DFT results

| Compound | Symmetry | Functional | Result |
|---|---|---|---|
| Ti$_4$V$_2$CN | P-3m1 | PBEsol+DMFT | electronic specific heat coefficient 35.936 mJ/(mol K²) |
| Sc$_2$Hf | Cm | r2SCAN meta-GGA | distance to the convex hull 43 meV/atom; energy of cohesion 4.77 eV atom⁻¹; DOS at E$_F$ 0.84 per eV per atom; γ$_{bare}$ 5.91 mJ/(mol K²); ρ$_{calc}$ 6.26 g/cm3; ΔH$_f$ (incl. SOC) 0.039 eV atom⁻¹ |
| Ir3Cu2 | R-3m | r2SCAN meta-GGA | distance to the convex hull 73 meV/atom; energy of cohesion 5.76 eV atom⁻¹; DOS at E$_F$ 0.77 per eV per atom; γ$_{bare}$ 9.10 mJ/(mol K²); ρ$_{calc}$ 17.51 g/cm3; ΔH$_f$ (incl. SOC) 0.061 eV atom⁻¹ |
| Sc$_2$Ta$_3$Ge$_4$ | P2$_1$/c | r2SCAN meta-GGA | distance to the convex hull 0.0 meV/atom; energy of cohesion 5.96 eV atom⁻¹; DOS at E$_F$ 0.39 per eV per atom; γ$_{bare}$ 8.19 mJ/(mol K²); ρ$_{calc}$ 9.78 g/cm3; ΔH$_f$ (incl. SOC) -0.688 eV atom⁻¹ |